Calculated properties

Compound	Symmetry	Method	Splitting of the top two valence bands [eV]
C₄H₃Br₃N₂	P1̄, No. 2	r2SCAN+rVV10	0.20
Li₂LaAlO₄	I4̄2m, No. 121	r2SCAN	0.27
SrSnCl₄	I4̄m2, No. 119	r2SCAN+rVV10	2.16
scheelite-type potassium perrhenate	-	r2SCAN	0.00
CsKTe₅	Cm, No. 8	r2SCAN+rVV10	0.83
Li₃Mg₅GeSb₃	R3m, No. 160	r2SCAN	0.00
potassium metathiosilicate	P1̄, No. 2	r2SCAN+rVV10	0.02
Ag₂Al₂TeS₃	C2, No. 5	r2SCAN	0.11
C₆H₆BrN₅	P2₁, No. 4	r2SCAN+rVV10	0.00
KTlSiF₆	P312, No. 149	r2SCAN	0.70
TlCeNbO₅	C2/c, No. 15	r2SCAN	0.13
Na₂Nb₃Cl₉	C2/m, No. 12	r2SCAN	0.92
BaSr2Y6O12	P-6	r2SCAN	0.00
Mg2TiTa2N6	C2/m	r2SCAN	0.00
MgSn(SO₄)₂	C2/m, No. 12	r2SCAN	0.73
Ca3P2F	C2/c	r2SCAN	0.00
rhombohedral cesium germanium chloride	R3m, No. 160	r2SCAN+rVV10	2.58
Tl₅BrF₄	C2/m, No. 12	r2SCAN+rVV10	0.80
NaCa₂GaF₈	Cmmm, No. 65	r2SCAN	0.00
bismuth tungstate	Aea2, No. 41	r2SCAN	0.25
C₁₅H₁₈N₂O₄S	P1̄, No. 2	r2SCAN+rVV10	0.00
Rb3AgMg2Cl8	P-3m1	r2SCAN+rVV10	0.00
CdPaTaO₆	P3̄1c, No. 163	r2SCAN	0.00
Cs₃Na₂I₃Cl₂	I4/mmm, No. 139	r2SCAN+rVV10	0.00